DFT results

CoCsH6Zn [P312, #149] / SevenNet-0+D3(BJ) (machine-learned potential) / volume of the unit cell (9 atoms) 107.5 Å³